r2SCANh predicts that Sn₇GeO₁₆ in C2 has a net moment of 0.00 μB/formula unit.
r²SCAN predicts that Y₃GaTe₂ in Immm has a magnetic moment of 0.00 μB per formula unit.